| crystal | symmetry | functional | result |
|---|---|---|---|
| tetragonal TiNb14Sn | P4/mmm | DFT (r2SCAN) | plasma frequency 4.96 eV; rms Fermi velocity 3.83 ×10⁵ m/s; resistivity times mean free path 8.19 ×10⁻¹⁶ Ω m²; lowest plasma frequency 4.94 eV; highest plasma frequency 5.01 eV; resistivity times mean free path along best axis 8.04 ×10⁻¹⁶ Ω m² |
| monoclinic LaAu3Ga2 | C2/m | DFT (r2SCAN) | plasma frequency 3.99 eV; rms Fermi velocity 5.04 ×10⁵ m/s; resistivity times mean free path 17.0 ×10⁻¹⁶ Ω m²; lowest plasma frequency 3.21 eV; highest plasma frequency 4.79 eV; resistivity times mean free path along best axis 12.4 ×10⁻¹⁶ Ω m² |
| rhombohedral Y8PtTe4Se3 | R-3m | r²SCAN+rVV10 | plasma frequency 2.21 eV; rms Fermi velocity 3.70 ×10⁵ m/s; resistivity times mean free path 41.1 ×10⁻¹⁶ Ω m²; lowest plasma frequency 2.21 eV; highest plasma frequency 2.22 eV; resistivity times mean free path along best axis 39.4 ×10⁻¹⁶ Ω m² |
| Y5InAl2 | I4/mcm | DFT (r2SCAN) | plasma frequency 1.90 eV; rms Fermi velocity 2.67 ×10⁵ m/s; resistivity times mean free path 38.8 ×10⁻¹⁶ Ω m²; lowest plasma frequency 1.35 eV; highest plasma frequency 2.12 eV; resistivity times mean free path along best axis 31.3 ×10⁻¹⁶ Ω m² |
| monoclinic ScZr2Te4 | C2/m | r²SCAN+rVV10 | plasma frequency 2.34 eV; rms Fermi velocity 3.51 ×10⁵ m/s; resistivity times mean free path 33.7 ×10⁻¹⁶ Ω m²; lowest plasma frequency 1.47 eV; highest plasma frequency 2.83 eV; resistivity times mean free path along best axis 22.6 ×10⁻¹⁶ Ω m² |
| ZrBeCd | Cmcm | DFT (r2SCAN) | plasma frequency 3.26 eV; rms Fermi velocity 4.45 ×10⁵ m/s; resistivity times mean free path 21.7 ×10⁻¹⁶ Ω m²; lowest plasma frequency 1.87 eV; highest plasma frequency 4.01 eV; resistivity times mean free path along best axis 13.9 ×10⁻¹⁶ Ω m² |
| tetragonal NiCu3Al4 | P4/mmm | DFT (r2SCAN) | plasma frequency 6.01 eV; rms Fermi velocity 8.97 ×10⁵ m/s; resistivity times mean free path 13.1 ×10⁻¹⁶ Ω m²; lowest plasma frequency 5.50 eV; highest plasma frequency 6.25 eV; resistivity times mean free path along best axis 12.4 ×10⁻¹⁶ Ω m² |
| tetragonal Mg2PdZn5 | I4/mmm | DFT (r2SCAN) | plasma frequency 7.69 eV; rms Fermi velocity 10.9 ×10⁵ m/s; resistivity times mean free path 9.61 ×10⁻¹⁶ Ω m²; lowest plasma frequency 7.24 eV; highest plasma frequency 7.90 eV; resistivity times mean free path along best axis 9.21 ×10⁻¹⁶ Ω m² |
| tetragonal LaCu2ZnAl | I-4m2 | DFT (r2SCAN) | plasma frequency 4.96 eV; rms Fermi velocity 4.52 ×10⁵ m/s; resistivity times mean free path 10.0 ×10⁻¹⁶ Ω m²; lowest plasma frequency 4.11 eV; highest plasma frequency 5.34 eV; resistivity times mean free path along best axis 8.63 ×10⁻¹⁶ Ω m² |
| Y8RuPd2 | C2/m | DFT (r2SCAN) | plasma frequency 2.33 eV; rms Fermi velocity 2.39 ×10⁵ m/s; resistivity times mean free path 22.9 ×10⁻¹⁶ Ω m²; lowest plasma frequency 1.88 eV; highest plasma frequency 2.87 eV; resistivity times mean free path along best axis 15.3 ×10⁻¹⁶ Ω m² |
| MgNbNi2 | P4/mmm | DFT (r2SCAN) | plasma frequency 5.14 eV; rms Fermi velocity 4.83 ×10⁵ m/s; resistivity times mean free path 9.46 ×10⁻¹⁶ Ω m²; lowest plasma frequency 4.20 eV; highest plasma frequency 5.55 eV; resistivity times mean free path along best axis 7.80 ×10⁻¹⁶ Ω m² |
| CeCu3Mn4O12 | Im-3 | r²SCAN+U | plasma frequency 2.43 eV; rms Fermi velocity 3.18 ×10⁵ m/s; resistivity times mean free path 28.2 ×10⁻¹⁶ Ω m²; spin polarisation of current 100 % |
| tetragonal MgAg4Ga2 | I4/mmm | DFT (r2SCAN) | plasma frequency 6.55 eV; rms Fermi velocity 10.8 ×10⁵ m/s; resistivity times mean free path 13.2 ×10⁻¹⁶ Ω m²; lowest plasma frequency 6.03 eV; highest plasma frequency 6.79 eV; resistivity times mean free path along best axis 12.1 ×10⁻¹⁶ Ω m² |
| orthorhombic PdPtAu4 | Amm2 | DFT (r2SCAN) | plasma frequency 6.35 eV; rms Fermi velocity 9.06 ×10⁵ m/s; resistivity times mean free path 11.3 ×10⁻¹⁶ Ω m²; lowest plasma frequency 5.95 eV; highest plasma frequency 6.77 eV; resistivity times mean free path along best axis 9.06 ×10⁻¹⁶ Ω m² |
| Sc6Ni5Zn | Cmmm | DFT (r2SCAN) | plasma frequency 5.25 eV; rms Fermi velocity 5.05 ×10⁵ m/s; resistivity times mean free path 9.34 ×10⁻¹⁶ Ω m²; lowest plasma frequency 5.07 eV; highest plasma frequency 5.39 eV; resistivity times mean free path along best axis 8.90 ×10⁻¹⁶ Ω m² |
| tetragonal Ti3Mn2In | P4/mmm | DFT (r2SCAN) | plasma frequency 2.70 eV; rms Fermi velocity 3.28 ×10⁵ m/s; resistivity times mean free path 23.6 ×10⁻¹⁶ Ω m²; lowest plasma frequency 1.27 eV; highest plasma frequency 3.18 eV; resistivity times mean free path along best axis 16.8 ×10⁻¹⁶ Ω m² |
| Ca2Pt4Ga3As | P-4m2 | DFT (r2SCAN) | plasma frequency 3.26 eV; rms Fermi velocity 5.26 ×10⁵ m/s; resistivity times mean free path 25.3 ×10⁻¹⁶ Ω m²; lowest plasma frequency 1.76 eV; highest plasma frequency 3.79 eV; resistivity times mean free path along best axis 18.5 ×10⁻¹⁶ Ω m² |
| HfZrSb | P4/nmm | DFT (r2SCAN) | plasma frequency 4.03 eV; rms Fermi velocity 4.72 ×10⁵ m/s; resistivity times mean free path 15.8 ×10⁻¹⁶ Ω m²; lowest plasma frequency 2.49 eV; highest plasma frequency 4.61 eV; resistivity times mean free path along best axis 12.6 ×10⁻¹⁶ Ω m² |
| tetragonal Ca2Pt4InSn3 | P-4m2 | DFT (r2SCAN) | plasma frequency 4.65 eV; rms Fermi velocity 6.26 ×10⁵ m/s; resistivity times mean free path 14.7 ×10⁻¹⁶ Ω m²; lowest plasma frequency 2.96 eV; highest plasma frequency 5.30 eV; resistivity times mean free path along best axis 11.4 ×10⁻¹⁶ Ω m² |
| monoclinic SrY3Ir | P21/m | DFT (r2SCAN) | plasma frequency 2.05 eV; rms Fermi velocity 2.49 ×10⁵ m/s; resistivity times mean free path 31.5 ×10⁻¹⁶ Ω m²; lowest plasma frequency 1.49 eV; highest plasma frequency 2.48 eV; resistivity times mean free path along best axis 21.9 ×10⁻¹⁶ Ω m² |
| Sc3InP | Pm-3m | DFT (r2SCAN) | plasma frequency 2.47 eV; rms Fermi velocity 3.53 ×10⁵ m/s; resistivity times mean free path 28.4 ×10⁻¹⁶ Ω m² |
| hexagonal CaCuSi | P-6m2 | DFT (r2SCAN) | plasma frequency 5.32 eV; rms Fermi velocity 6.92 ×10⁵ m/s; resistivity times mean free path 13.0 ×10⁻¹⁶ Ω m²; lowest plasma frequency 3.84 eV; highest plasma frequency 5.92 eV; resistivity times mean free path along best axis 11.5 ×10⁻¹⁶ Ω m² |
| Pt2As | C2/m | DFT (r2SCAN) | plasma frequency 5.29 eV; rms Fermi velocity 7.74 ×10⁵ m/s; resistivity times mean free path 14.9 ×10⁻¹⁶ Ω m²; lowest plasma frequency 3.49 eV; highest plasma frequency 6.64 eV; resistivity times mean free path along best axis 10.4 ×10⁻¹⁶ Ω m² |
| Co3Ni | P63/mmc | DFT (r2SCAN) | plasma frequency 6.29 eV; rms Fermi velocity 5.77 ×10⁵ m/s; resistivity times mean free path 9.64 ×10⁻¹⁶ Ω m²; lowest plasma frequency 6.21 eV; highest plasma frequency 6.45 eV; resistivity times mean free path along best axis 7.75 ×10⁻¹⁶ Ω m² |